| Compound | Symmetry | Functional | Lowest zone-centre optic mode frequency (negative when imaginary) [1/cm] |
|---|---|---|---|
| orthorhombic NbO6Pb2Sc | Amm2, no. 38 | PET-OMAD-S (machine-learned potential) | 41.40 |
| tetragonal Pb3Se4Zn | P4/mmm, no. 123 | DFT-PBEsol | -116.0 |